Calculated properties

Task: estimate the PBEsol result for HfTe₃Se [Ama2].
Answer: bulk modulus K 30 GPa

Task: estimate the r2SCAN+rVV10 result for tetragonal Ti₅Si₄(001) on trirutile Bi₂MgO₆(100).
Answer: closest atomic contact across the interface 1.68 angstrom and interfacial dipole shift -3.12 eV

Task: estimate the r²SCAN result for Zn₂SnTeSe₃ [Cm].
Answer: mass density 5.338 g/cc, average distance from each atom to its closest neighbor 2.513 angstrom, cell length a 8.120 angstrom, lattice parameter b 8.276 angstrom, cell length c 5.687 angstrom and ∠(a, c) of the conventional cell 91.65 °

Q: What does LDA give for UFe₄C₄ [I4/m] (remark: doubtful: it includes the strain energy of another functional's geometry)?
A: The formation energy is -0.11 eV/atom.

Task: estimate the r²SCAN result for Ti3NiGa2C [Fd-3m].
Answer: σ_abs/V for a small spherical nanoparticle in water at λ = 400–700 nm 15 μm²/μm³ and σ_abs/V for a small spherical nanoparticle in water at λ = 700–1350 nm 4.9 μm²/μm³

Q: What does r²SCAN give for AlHf₄N₃ [P6₃/mmc]?
A: The lattice mismatch strain on ZnO(0001) (best symmetry-preserving match) is 1.5 %, the area of the smallest interface cell matching the ZnO(0001) substrate to within 2% is 9.00 Å², the epitaxial strain on ZnO(0001) (best simple symmetry-preserving lattice match) is 1.5 % and the lattice mismatch strain with the ZnO(0001) substrate at the best simple match is 1.5 %.

Task: estimate the MACE-MPA-0 (machine-learned potential) result for CaHg [Cmcm] (using the CaZn cell parameters).
Answer: lowest Γ-point phonon frequency excluding acoustic modes (imaginary reported as negative) 46.75 cm^-1

Q: What does r2SCAN+U give for MnVF₆ [P1̄]?
A: The electron effective mass m* is 6.70 m₀.